crystal, space group, system, functional, remark, result
AlGaCa2O5, Ima2, at a temperature of 300 K, r²SCAN, -, a-axis phonon thermal conductivity κph 5.5 W/m·K; lattice thermal conductivity along [010] 5.2 W/m·K; c-axis lattice thermal conductivity 5.8 W/m·K
PdLiH2F8, P-1, -, r2SCAN+rVV10 shifted to the HSE06 gap, -, refractive index extrapolated to infinite wavelength 2.10; clamped-ion dielectric permittivity ε(∞) 4.42; index of refraction n for 589 nm light 1.69; long-wavelength birefringence 0.700; optical anisotropy Δn (589 nm) 1.939; photon energy hν at the 1 per micron onset of direct absorption 1.70 eV
Rh6RuCr3, P21/m, -, r²SCAN, -, Cr–Rh nearest-neighbor distance 2.62 Å; nearest-neighbour spacing d(Ru–Ru) 2.64 Å
hexagonal boron nitride, -, electron carriers, r2SCAN + SOC, -, "Seebeck coefficient (1e+18 cm⁻³ doping, 300 K) -605 uV/K; Seebeck coefficient (1e+19 cm⁻³ doping, 300 K) -408 uV/K; Seebeck coefficient (1e+20 cm⁻³ doping, 300 K) -215 uV/K; Seebeck coefficient (1e+21 cm⁻³ doping, 300 K) -67 uV/K"
Cu2BeSnSe4, I-4, "(110) surface, ending in half a plane of Se over Se and CuSn, from the bulk band edges", HSE06, -, surface electron affinity (EA) 4.44 eV
D022 TaAl3, I4/mmm, -, r²SCAN, "may be too low, without LO-TO splitting", maximum phonon wavenumber 404 cm-1
SnAuSr, P63/mmc, using the BaAuSn cell parameters, r²SCAN, -, mean NN distance 3.046 Å; average nearest-neighbor distance at the 12-coordinate Sr site 3.705 Å
LaNb8O14, Pbam, -, r²SCAN, -, La 5d PDOS at EF (states/eV/La atom) 0.085; La 4f PDOS at EF (states/eV/La atom) 0.14; Nb 4d PDOS at EF (states/eV/Nb atom) 0.36; O 2p PDOS at EF (states/eV/O atom) 0.038
HfSrGeO5, C2/c, -, r²SCAN, -, 5d orbital population per Hf atom (occupied states) 1.7; centroid of the occupied Hf 5d PDOS (E_VBM = 0) -2.81 eV; 4s orbital population per Ge atom (occupied states) 0.5; centroid of the occupied Ge 4s PDOS (E_VBM = 0) -6.81 eV; 4p orbital population per Ge atom (occupied states) 1.0; centroid of the occupied Ge 4p PDOS (E_VBM = 0) -3.93 eV
GaZn2La3, Cmmm, -, r²SCAN, -, absorptive part of the interband relative permittivity at 3 eV 8.7; absorptive part of the interband relative permittivity at 5 eV 6.4
hexagonal GaPtMn, -, "(0001) face, terminated by Mn over PtGa", r²SCAN, -, work function 3.14 eV
SnSr3N, P-1, -, r2SCAN+rVV10, -, formation energy -0.74 eV/atom
LaNpO4(OH)2, P-1, -, r²SCAN, -, EFG tensor eigenvalue Vzz for H 3.97 ×10²¹ V/m²; EFG asymmetry (H) 0.04; magnitude of the H quadrupole coupling constant 0.274 MHz; highest H NQR frequency 0.209 MHz
NdAgThTe4, P2/m, -, r2SCAN+rVV10, -, formation energy -1.19 eV/atom
PtRhMoW, Pmmm, -, r²SCAN, "metallic, and in good metals electrons carry most of the heat", electronic thermal conductivity κe at 300 K estimated using the Wiedemann-Franz law 46 W/m·K; Pugh's ratio B/G 1.85; longitudinal speed of sound 5.72 km/s; transverse acoustic velocity 3.21 km/s; Debye-averaged speed of sound 3.57 km/s; ΘD 433 K; minimum lattice thermal conductivity κ_min 1.1 W/m·K
NaMg3C4O12, R32, -, r²SCAN, -, magnetization M 0.05 Bohr magnetons per atom